First-principles data

MgZn2-type HoTc2 was studied in r2SCAN meta-GGA, where its average Ho Bader charge equals 1.43 e and its average Tc Bader charge equals -0.72 e. Within r2SCAN meta-GGA, Ir2Cu3 [R-3m] is found to have an average Ir Bader charge of -0.13 e and an average Cu Bader charge of 0.09 e. Within r2SCAN meta-GGA, GeNb(PO4)3 [No. 161] is found to have an average Ge Bader charge of 2.76 e, an average Nb Bader charge of 3.04 e, an average P Bader charge of 3.93 e and an average O Bader charge of -1.47 e. Within r2SCAN meta-GGA, Ir4Pt [No. 71] is found to have an average Ir Bader charge of 0.03 e and an average Pt Bader charge of -0.14 e. Within r2SCAN+U, Rb2ZnCo3F12 [No. 2] is found to have an average Rb Bader charge of 0.94 e, an average Zn Bader charge of 1.54 e, an average Co Bader charge of 1.86 e and an average F Bader charge of -0.75 e. Within r2SCAN+rVV10, Cs8Sb2S [No. 71] is found to have an average Cs Bader charge of 0.66 e, an average Sb Bader charge of -1.88 e and an average S Bader charge of -1.51 e. Within r2SCAN meta-GGA, strontium metaniobate [No. 193] is found to have an average Sr Bader charge of 1.72 e, an average Nb Bader charge of 2.86 e and an average O Bader charge of -1.24 e. Within r2SCAN meta-GGA, Nb2PtS5 [No. 12] is found to have an average Pt Bader charge of 0.20 e, an average Nb Bader charge of 1.75 e and an average S Bader charge of -0.74 e. YAgHg2F8 [No. 97] was studied in r2SCAN meta-GGA, where its average Ag Bader charge equals 0.82 e, its average Y Bader charge equals 2.42 e, its average Hg Bader charge equals 1.37 e and its average F Bader charge equals -0.75 e. Th2ScNi2 [P4/mbm] was studied in r2SCAN meta-GGA, where its average Th Bader charge equals 1.04 e, its average Sc Bader charge equals 0.92 e and its average Ni Bader charge equals -1.50 e. Within r2SCAN meta-GGA, ZrFe6Ge6 [P6/mmm] is found to have an average Zr Bader charge of 1.49 e, an average Fe Bader charge of 0.15 e and an average Ge Bader charge of -0.40 e. Mg3RhZn8 [No. 160] was studied in r2SCAN meta-GGA, where its average Mg Bader charge equals 1.58 e, its average Rh Bader charge equals -0.97 e and its average Zn Bader charge equals -0.47 e.